Calculations on Ga3B3As4Sb2 [P3m1] with DFT-PBEsol yield a cell volume V (Z = 1) of 234.6 Å³.
Calculations on the yttrium aluminum indium nitride YAl3InN5 [Imm2] with DFT (r2SCAN) yield a unit cell volume of 209.4 Å³ and a number of formula units Z of 2.